{"formula": "Ba2Ir3O9", "sg": "I23", "xc": "r2SCAN", "vibrational entropy at 50 K [J/(mol K)]": 29, "vibrational entropy at 100 K [J/(mol K)]": 88, "vibrational entropy at 200 K [J/(mol K)]": 203, "vibrational entropy at 298 K [J/(mol K)]": 300, "vibrational entropy at 600 K [J/(mol K)]": 511, "vibrational entropy at 1000 K [J/(mol K)]": 682}